Simulation summary

* CuGaSSe in I-42d, random alloy: r2SCAN ⟨d_NN(Cu–S)⟩ 2.29 Å, ⟨d_NN(Cu–Se)⟩ 2.42 Å, ⟨d_NN(Ga–S)⟩ 2.31 Å, ⟨d_NN(Ga–Se)⟩ 2.41 Å
* Cd₀.₆₂₅Cr₀.₃₇₅Se in P6₃mc, random-alloy phase: r²SCAN+rVV10 ⟨d_NN(Cd–Se)⟩ 2.64 Å, ⟨d_NN(Cr–Se)⟩ 2.51 Å
* YMo₀.₅Mn₀.₅B₄ in Pbam, random-alloy phase: r2SCAN average first-neighbour Mo–Mo interatomic distance 2.48 Å, ⟨d_NN(Mo–Mn)⟩ 2.51 Å, ⟨d_NN(Mo–B)⟩ 2.35 Å, average first-neighbour Mn–Mn interatomic distance 2.57 Å, ⟨d_NN(Mn–B)⟩ 2.31 Å
* Pb0.25Mn0.75Se in Fm-3m, random alloy: r²SCAN+rVV10 ⟨d_NN(Pb–Se)⟩ 2.97 Å, ⟨d_NN(Mn–Se)⟩ 2.76 Å
* (Fe₀.₂₅Cr₀.₇₅)₂O₃ in R-3c, random-alloy phase: r²SCAN+U ⟨d_NN(Fe–O)⟩ 2.03 Å, ⟨d_NN(Cr–O)⟩ 2.00 Å
* Zr₀.₂₅₇Ce₀.₇₄₃O₂ in Fm-3m, random-alloy phase: r2SCAN ⟨d_NN(Zr–O)⟩ 2.27 Å, ⟨d_NN(Ce–O)⟩ 2.35 Å
* InAsSb (24.4% Sb) in F-43m, random-alloy phase: r²SCAN+rVV10 ⟨d_NN(In–As)⟩ 2.65 Å, ⟨d_NN(In–Sb)⟩ 2.79 Å
* Mg₀.₉₃₈Cr₀.₀₆₂S in Fm-3m, random-alloy phase: r2SCAN ⟨d_NN(Mg–S)⟩ 2.60 Å, ⟨d_NN(Cr–S)⟩ 2.58 Å
* Sc0.1In0.9NbO4 in P2/c, random alloy: r2SCAN ⟨d_NN(Sc–O)⟩ 2.13 Å, ⟨d_NN(In–O)⟩ 2.17 Å
* YV₀.₅Cr₀.₅O₃ in Pnma, random-alloy phase: r²SCAN+U ⟨d_NN(V–O)⟩ 2.01 Å, ⟨d_NN(Cr–O)⟩ 1.99 Å
* Nb₀.₂₅Mo₀.₇₅Pt in Pmma, random-alloy phase: r2SCAN average first-neighbour Nb–Nb interatomic distance 2.87 Å, ⟨d_NN(Nb–Mo)⟩ 2.79 Å, ⟨d_NN(Nb–Pt)⟩ 2.81 Å, average first-neighbour Mo–Mo interatomic distance 2.75 Å, ⟨d_NN(Mo–Pt)⟩ 2.80 Å
* Cr₀.₅Zn₀.₅Pt₃ in Pm-3m, random-alloy phase: r2SCAN ⟨d_NN(Cr–Pt)⟩ 2.75 Å, ⟨d_NN(Zn–Pt)⟩ 2.76 Å
* LiNb₀.₇₅Ta₀.₂₅O₃ in R3c, random-alloy phase: r2SCAN ⟨d_NN(Nb–O)⟩ 2.00 Å, ⟨d_NN(Ta–O)⟩ 2.00 Å
* SrCuTe₀.₇₃₃S₀.₂₆₇F in P4/nmm, random-alloy phase: r2SCAN ⟨d_NN(Cu–Te)⟩ 2.68 Å, ⟨d_NN(Cu–S)⟩ 2.40 Å
* Mg₀.₈₅₇Zn₀.₁₄₃V₂O₆ in C2/m, random-alloy phase: r2SCAN ⟨d_NN(Mg–O)⟩ 2.13 Å, ⟨d_NN(Zn–O)⟩ 2.13 Å
* Hf₀.₂₅Sc₀.₇₅Ge₂ in Cmcm, random-alloy phase: r2SCAN ⟨d_NN(Hf–Ge)⟩ 2.89 Å, ⟨d_NN(Sc–Ge)⟩ 2.90 Å